Calculated properties

1. SrMgSb₂ in I4/mmm: r²SCAN+rVV10 ΔE_hull 28 meV atom⁻¹, E_coh per atom 3.20 eV per atom, density of states at the Fermi energy 0.19 per eV per atom, γ_band 1.80 mJ/(mol K²), crystallographic density D_x 4.98 g/cm³, SOC-corrected formation energy -0.862 eV per atom
2. La₂Rh₃IrSb₄ in P4̄m2: DFT (r2SCAN) ΔE_hull 16 meV atom⁻¹, E_coh per atom 5.04 eV per atom, density of states at the Fermi energy 0.57 per eV per atom, γ_band 13.4 mJ/(mol K²), crystallographic density D_x 9.65 g/cm³, SOC-corrected formation energy -0.884 eV per atom
3. Y₈Sn₅P in I4̄: DFT (r2SCAN) ΔE_hull 77 meV atom⁻¹, E_coh per atom 4.72 eV per atom, density of states at the Fermi energy 0.62 per eV per atom, γ_band 20.3 mJ/(mol K²), crystallographic density D_x 5.74 g/cm³, SOC-corrected formation energy -0.959 eV per atom
4. ScZr₂TaC₄ in P2/m: DFT (r2SCAN) ΔE_hull 29 meV atom⁻¹, E_coh per atom 7.62 eV per atom, density of states at the Fermi energy 0.14 per eV per atom, γ_band 2.56 mJ/(mol K²), crystallographic density D_x 7.68 g/cm³, SOC-corrected formation energy -0.886 eV per atom
5. Hf₃MnRu₂ in P4/mmm: DFT (r2SCAN) ΔE_hull 49 meV atom⁻¹, E_coh per atom 6.39 eV per atom, density of states at the Fermi energy 0.36 per eV per atom, γ_band 5.04 mJ/(mol K²), crystallographic density D_x 13 g/cm³, SOC-corrected formation energy -0.585 eV per atom
6. Hf₂Pd₂Au₂InAl in P4̄m2: DFT (r2SCAN) ΔE_hull 89 meV atom⁻¹, E_coh per atom 4.86 eV per atom, density of states at the Fermi energy 0.41 per eV per atom, γ_band 7.68 mJ/(mol K²), crystallographic density D_x 13.01 g/cm³, SOC-corrected formation energy -0.653 eV per atom
7. spinel Yb₂FeS₄: DFT (r2SCAN) ΔE_hull 46 meV atom⁻¹, E_coh per atom 4.56 eV per atom, density of states at the Fermi energy 1.01 per eV per atom, γ_band 16.59 mJ/(mol K²), crystallographic density D_x 5.53 g/cm³, SOC-corrected formation energy -1.642 eV per atom
8. tantalum disilicide (TaSi2) in I4/mmm: DFT (r2SCAN) ΔE_hull 82 meV atom⁻¹, E_coh per atom 6.14 eV per atom, density of states at the Fermi energy 0.26 per eV per atom, γ_band 1.83 mJ/(mol K²), crystallographic density D_x 9.05 g/cm³, SOC-corrected formation energy -0.377 eV per atom [observed: TaSi2 (P6222): Sommerfeld coefficient 3.21 mJ/(mol K²) (low-temperature specific heat), density 9.14 g/cm³ (given as specific gravity), formation enthalpy -28.466 kcal/mol (298 K)]
9. LaCuAl₂Si in I4mm: DFT (r2SCAN) ΔE_hull 1 meV atom⁻¹, E_coh per atom 4.51 eV per atom, density of states at the Fermi energy 0.28 per eV per atom, γ_band 3.30 mJ/(mol K²), crystallographic density D_x 5.07 g/cm³
10. Au4In in C2/m: DFT (r2SCAN) ΔE_hull 2 meV atom⁻¹, E_coh per atom 3.33 eV per atom, density of states at the Fermi energy 0.28 per eV per atom, γ_band 3.35 mJ/(mol K²), crystallographic density D_x 16.47 g/cm³, SOC-corrected formation energy -0.111 eV per atom
11. YRhIn₄ in Cmcm: DFT (r2SCAN) ΔE_hull 41 meV atom⁻¹, E_coh per atom 3.73 eV per atom, density of states at the Fermi energy 0.35 per eV per atom, γ_band 4.92 mJ/(mol K²), crystallographic density D_x 7.97 g/cm³
12. Mg₆FeGa₂ in P6̄2m: DFT (r2SCAN) ΔE_hull 111 meV atom⁻¹, E_coh per atom 2.29 eV per atom, density of states at the Fermi energy 0.39 per eV per atom, γ_band 8.19 mJ/(mol K²), crystallographic density D_x 3.32 g/cm³
13. LaNiAu2 in Cmcm: DFT (r2SCAN) ΔE_hull 45 meV atom⁻¹, E_coh per atom 4.48 eV per atom, density of states at the Fermi energy 0.51 per eV per atom, γ_band 4.84 mJ/(mol K²), crystallographic density D_x 12.46 g/cm³, SOC-corrected formation energy -0.635 eV per atom
14. Sc₂InSi₂ in P4/mbm: DFT (r2SCAN) ΔE_hull 61 meV atom⁻¹, E_coh per atom 4.59 eV per atom, density of states at the Fermi energy 0.32 per eV per atom, γ_band 3.80 mJ/(mol K²), crystallographic density D_x 4.64 g/cm³
15. Ce₂PuO₄Te in P4/mmm: r²SCAN+U ΔE_hull 19 meV atom⁻¹, density of states at the Fermi energy 0.66 per eV per atom, γ_band 12.48 mJ/(mol K²), crystallographic density D_x 8.15 g/cm³, N(E_F) including spin-orbit coupling 0.61 per eV per atom
16. Hf₃Pt₅ in P4/mmm: DFT (r2SCAN) ΔE_hull 19 meV atom⁻¹, E_coh per atom 7.11 eV per atom, density of states at the Fermi energy 0.38 per eV per atom, γ_band 7.12 mJ/(mol K²), crystallographic density D_x 17.99 g/cm³, SOC-corrected formation energy -1.144 eV per atom
17. CaAgSn₂S₄ in P2/m: DFT (r2SCAN) ΔE_hull 96 meV atom⁻¹, E_coh per atom 3.74 eV per atom, density of states at the Fermi energy 0.23 per eV per atom, γ_band 4.24 mJ/(mol K²), crystallographic density D_x 4.75 g/cm³, SOC-corrected formation energy -0.819 eV per atom
18. Ba2LaIn3 in Cmmm: DFT (r2SCAN) ΔE_hull 54 meV atom⁻¹, E_coh per atom 3.09 eV per atom, density of states at the Fermi energy 0.44 per eV per atom, γ_band 6.30 mJ/(mol K²), crystallographic density D_x 5.82 g/cm³
19. AgAuZn5 in P4/mmm: DFT (r2SCAN) ΔE_hull 68 meV atom⁻¹, E_coh per atom 2.01 eV per atom, density of states at the Fermi energy 0.27 per eV per atom, γ_band 4.41 mJ/(mol K²), crystallographic density D_x 9.30 g/cm³, SOC-corrected formation energy -0.063 eV per atom
20. Ca₈Ag₂Ga in Cm: DFT (r2SCAN) ΔE_hull 84 meV atom⁻¹, E_coh per atom 2.46 eV per atom, density of states at the Fermi energy 0.59 per eV per atom, γ_band 15.2 mJ/(mol K²), crystallographic density D_x 2.68 g/cm³
21. Ti₄SnBi in C2/m: DFT (r2SCAN) ΔE_hull 55 meV atom⁻¹, E_coh per atom 4.31 eV per atom, density of states at the Fermi energy 0.61 per eV per atom, γ_band 8.64 mJ/(mol K²), crystallographic density D_x 7.64 g/cm³, SOC-corrected formation energy -0.244 eV per atom
22. MgPdIn₄ in Cmcm: DFT (r2SCAN) ΔE_hull 34 meV atom⁻¹, E_coh per atom 2.84 eV per atom, density of states at the Fermi energy 0.25 per eV per atom, γ_band 3.60 mJ/(mol K²), crystallographic density D_x 7.18 g/cm³
23. Pd₇As₂Te in I4/mmm: DFT (r2SCAN) ΔE_hull 55 meV atom⁻¹, E_coh per atom 3.99 eV per atom, density of states at the Fermi energy 0.47 per eV per atom, γ_band 11.2 mJ/(mol K²), crystallographic density D_x 10.1 g/cm³, SOC-corrected formation energy -0.315 eV per atom
24. BaYbAgS₃ in C2/m: DFT (r2SCAN) ΔE_hull 0.0 meV atom⁻¹, E_coh per atom 4.38 eV per atom, density of states at the Fermi energy 0.75 per eV per atom, γ_band 10.62 mJ/(mol K²), crystallographic density D_x 5.85 g/cm³, SOC-corrected formation energy -1.759 eV per atom
25. BaNiNp₂S₄ in Cmcm: DFT (r2SCAN) ΔE_hull 34 meV atom⁻¹, E_coh per atom 5.34 eV per atom, density of states at the Fermi energy 0.12 per eV per atom, γ_band 2.16 mJ/(mol K²), crystallographic density D_x 7.12 g/cm³, SOC-corrected formation energy -1.888 eV per atom
26. Sr₂Pd₄AgSn₃ in P4̄m2: DFT (r2SCAN) ΔE_hull 8 meV atom⁻¹, E_coh per atom 3.93 eV per atom, density of states at the Fermi energy 0.46 per eV per atom, γ_band 10.7 mJ/(mol K²), crystallographic density D_x 7.74 g/cm³, SOC-corrected formation energy -0.659 eV per atom
27. ZrNiAl₂ in Cmcm: DFT (r2SCAN) ΔE_hull 5 meV atom⁻¹, E_coh per atom 5.05 eV per atom, density of states at the Fermi energy 0.36 per eV per atom, γ_band 3.40 mJ/(mol K²), crystallographic density D_x 5.41 g/cm³
28. Cu₄Au₄Al₃ in I4/mmm: DFT (r2SCAN) ΔE_hull 31 meV atom⁻¹, E_coh per atom 3.88 eV per atom, density of states at the Fermi energy 0.26 per eV per atom, γ_band 6.7 mJ/(mol K²), crystallographic density D_x 11.78 g/cm³, SOC-corrected formation energy -0.255 eV per atom
29. MnPd₆Au₁₂ in R3̄: DFT (r2SCAN) ΔE_hull 60 meV atom⁻¹, E_coh per atom 3.73 eV per atom, density of states at the Fermi energy 0.27 per eV per atom, γ_band 12.0 mJ/(mol K²), crystallographic density D_x 15.72 g/cm³, SOC-corrected formation energy -0.103 eV per atom
30. Pd₄Cu₃Sb₂ in C2/m: DFT (r2SCAN) ΔE_hull 64 meV atom⁻¹, E_coh per atom 3.92 eV per atom, density of states at the Fermi energy 0.39 per eV per atom, γ_band 8.28 mJ/(mol K²), crystallographic density D_x 10.43 g/cm³, SOC-corrected formation energy -0.227 eV per atom
31. RbTcCl₆ in R3̄m: r²SCAN+rVV10 ΔE_hull 53 meV atom⁻¹, E_coh per atom 3.20 eV per atom, density of states at the Fermi energy 0.32 per eV per atom, γ_band 6.00 mJ/(mol K²), crystallographic density D_x 3.15 g/cm³
32. Zr2TiGe2 in P4/mbm: DFT (r2SCAN) ΔE_hull 30 meV atom⁻¹, E_coh per atom 5.62 eV per atom, density of states at the Fermi energy 0.32 per eV per atom, γ_band 3.75 mJ/(mol K²), crystallographic density D_x 6.73 g/cm³